{"compound": "K2PdI6", "space_group": "Fm-3m, no. 225", "method": "r2SCAN+rVV10", "cell volume [Å³]": 1346, "number of formula units Z": 4}
{"compound": "Sr2PdCu", "space_group": "R3m, no. 160", "method": "DFT (r2SCAN)", "unit cell volume (hexagonal axes) [Å³]": 387.8, "number of formula units Z": 3}
{"compound": "CdYAl4", "space_group": "Immm, no. 71", "method": "SevenNet-l3i5 (machine-learned potential)", "cell volume V (Z = 2) [Å³]": 240.0}
{"compound": "TiSn4O10", "space_group": "P42/mnm", "method": "DFT (r2SCAN)", "unit cell volume (Z = 2) [Å³]": 352.5}
{"compound": "ZnGeN2", "space_group": "R3m, no. 160", "method": "PBE+D3(BJ)", "unit cell volume (hexagonal axes) [Å³]": 141.8, "number of atoms in the cell": 12}
{"compound": "Y2In", "space_group": "P6_3/mmc, no. 194", "method": "SevenNet-l3i5 (machine-learned potential)", "unit cell volume [Å³]": 171.9, "number of formula units Z": 2}
{"compound": "Nb3VZn2C2", "space_group": "P3m1, no. 156", "method": "SevenNet-0 (machine-learned potential)", "volume of the conventional unit cell (Z = 1) [Å³]": 113.6, "volume per atom [Å³]": 14.20}
{"compound": "InScSe2", "space_group": "C2/m", "method": "DFT (PBEsol)", "remark": "doubtful: it relaxed to a cell whose proportions differ from the given one's by over 8%", "unit cell volume (Z = 2) [Å³]": 197.1}
{"compound": "CdGa2SnAs4", "space_group": "I-4, no. 82", "method": "DFT (r2SCAN)", "unit cell volume (Z = 2) [Å³]": 405.8}
{"compound": "chalcopyrite CdSnAs2", "space_group": "I-42d", "method": "mBEEF", "volume of the conventional unit cell [Å³]": 457.1, "number of formula units Z": 4}
{"compound": "TiMo3Fe8", "space_group": "P3m1, no. 156", "method": "EAM (force field)", "unit cell volume (12 atoms) [Å³]": 158.1}
{"compound": "La2Pt3In3", "space_group": "Amm2, no. 38", "method": "optB88-vdW", "volume of the conventional unit cell (Z = 2) [Å³]": 377.5}
{"compound": "wurtzite CdSe", "method": "optB88-vdW", "unit-cell volume (Z = 2) [Å³]": 118.7}
{"compound": "Ru3Cu2Al5", "space_group": "P4/mmm, no. 123", "method": "DFT (r2SCAN)", "unit cell volume (10 atoms) [Å³]": 131.8, "volume per atom [Å³]": 13.18}
{"compound": "CoC", "space_group": "Fm-3m, no. 225", "method": "DFT (PBEsol)", "cell volume V [Å³]": 62.08, "number of formula units Z": 4}
{"compound": "VW3CN3", "space_group": "Cm", "method": "PET-OMAD-S (machine-learned potential)", "unit cell volume [Å³]": 174.7, "number of formula units Z": 2}
{"compound": "Al2SbAs", "space_group": "P-4m2", "method": "DFT-LDA", "unit cell volume (4 atoms) [Å³]": 101.2, "volume per atom [Å³]": 25.30}
{"compound": "HfGeO4", "space_group": "R-3m, no. 166", "method": "revTPSS", "cell volume V (hexagonal axes, 18 atoms) [Å³]": 180.5}
{"compound": "Yb3Cd2As2Se2", "space_group": "R-3m, no. 166", "method": "DFT (r2SCAN)", "unit cell volume (hexagonal axes, Z = 3) [Å³]": 657.2, "volume per atom [Å³]": 24.34}
{"compound": "Sc3IrGa3Ge2", "space_group": "Ima2, no. 46", "method": "DFT (r2SCAN)", "cell volume V (Z = 4) [Å³]": 644.0}
{"compound": "GaAl(BO3)2", "space_group": "R-3", "method": "DFT (r2SCAN)", "unit cell volume (hexagonal axes) [Å³]": 246.9, "number of atoms in the cell": 30, "volume per atom [Å³]": 8.230}
{"compound": "Nb3TeCl7", "space_group": "P-3m1, no. 164", "method": "r2SCAN+rVV10", "cell volume [Å³]": 520.3, "number of formula units Z": 2, "volume per atom [Å³]": 23.65}
{"compound": "RbCdInI4", "space_group": "P2_1/m, no. 11", "method": "r2SCAN+rVV10", "unit cell volume (14 atoms) [Å³]": 587.3}
{"compound": "ScRu2As2", "space_group": "Fmmm, no. 69", "method": "DFT (r2SCAN)", "volume of the conventional unit cell [Å³]": 334.2, "number of atoms in the cell": 20, "volume per atom [Å³]": 16.71}